| crystal | symmetry | theory | result |
|---|---|---|---|
| rhombohedral CaBi₂ZrO₆ | R3 | DFT (r2SCAN) | unit cell volume (hexagonal axes, Z = 3) 453.6 Å³ |
| orthorhombic WMoB | Fmmm | DFT (r2SCAN) | unit cell volume (Z = 8) 293.0 Å³ |
| tetragonal Ge₅Sn | I4̄m2 | DFT (LDA) | unit cell volume (Z = 2) 288.7 Å³ |
| orthorhombic KCaAsO₄ | Cmcm | DFT (r2SCAN) | unit cell volume 419.4 Å³; number of atoms in the cell 28 |